First-principles data

Crystal, Space group, Theory, Result
trigonal NbWVO9 (niobium tungsten vanadium oxide), P3m1, r2SCAN, unit-cell volume 167.3 Å³; number of atoms in the cell 12; volume per atom 13.94 Å³
Cd2Sn2Sb3As, C2, r2SCAN+rVV10, unit-cell volume 523.2 Å³; number of atoms in the cell 16